Computed values

When ordered Hf0.75Zr0.25S2 in R-3m (at T = 300 K) is calculated with r2SCAN+rVV10, the a-axis phonon thermal conductivity κph is 12 W m⁻¹ K⁻¹, the lattice thermal conductivity κl in the b direction is 12 W m⁻¹ K⁻¹ and the phonon thermal conductivity parallel to c is 2.1 W m⁻¹ K⁻¹.
We ran r2SCAN on the ZrGa2(110) surface in Cmmm (terminated by a half layer of Ga over Ga and Zr) and found that its work function is 4.5 eV.
When the Ca2PF(010) surface in Pmmn (film thickness 4.2 Å) is calculated with PBEsol, the surface energy γ is 0.7 J/m2.
When C2H4CuN8O2 in P-1 is calculated with r2SCAN+rVV10, the 45 component of the elastic stiffness tensor in Voigt notation is -3.5 GPa, the 46 component of the elastic stiffness tensor in Voigt notation is 2.7 GPa and the 56 component of the elastic stiffness tensor in Voigt notation is 0.0 GPa.
When Se-site S (S_{Se}) in InSiSe3 in P-31m (in the growth limit that most favours this defect) is calculated with r2SCAN+rVV10 with HSE06 band edges, the defect formation energy of the 0 charge state for EF at the valence band edge is 0.10 eV.
When Mn6WO12 in R-3 is calculated with HSE06, the formation enthalpy is -1.9 eV atom⁻¹.
We ran r2SCAN+rVV10 on a ThN(100)/BAsO4(100) stack and found that its smallest cross-interface atomic separation is 2.29 angstrom and its dipole-induced potential shift at the interface is -3.33 eV.
We ran r2SCAN on K2Ir(IO3)6 in R-3 and found that its magnetic moment per atom is 0.0 μB per atom.
When perovskite NdMnO3 is calculated with r2SCAN+U, the bulk elastic modulus is 152 GPa.
When Na3YbCl6 in R3 is calculated with r2SCAN+rVV10, the ΔE_hull is 0.0 meV atom⁻¹, the E_coh per atom is 3.61 eV atom⁻¹, the calculated density is 3.02 g cm⁻³ and the formation enthalpy with spin-orbit coupling is -2.266 eV atom⁻¹.
When CuMoO4 in P2_1/c is calculated with r2SCAN, the magnetic moment per atom is 0.0 μB per atom.
We ran r2SCAN, against HSE06's band edges on N on O's site in Ca3Si2O7 in P21/c and found that its donor depth below Ec is 5.52 eV, its defect PL peak position is 2.74 eV and its classical barrier for nonradiative carrier capture is 1.43 eV.
We ran r2SCAN and r2SCAN+rVV10 on AuPS2 in Pm and found that its RI for light linearly polarised in the direction θ = 3° (from z), φ = 180° (from x) is 2.410, its RI for light linearly polarised in the direction θ = 87° (from z), φ = 0° (from x) is 2.751 and its refractive index for light polarized along the b axis is 2.841.
We ran r2SCAN on Mg2CoH4 in Cmcm and found that its mh* along c is 1.3 m0, its mh* (∥ a) is 2.3 m0 and its m*h,b is 3.0 m0.
We ran a learned potential on non-crystalline Ga10Si15Se75 and found that its mass density (ρ) is 3.765 g cm⁻³, its atom density is 32.201 atoms/nm³ and its average coordination number is 2.537.
We ran LDA on Mo-site Sb (Sb_{Mo}) (site 2 of 2) in TiMo2S6 in Cm (substitution level 1/6) (remark: doubtful: it includes the strain energy of another functional's geometry) and found that its substitution energy E_sub is 4.3 eV.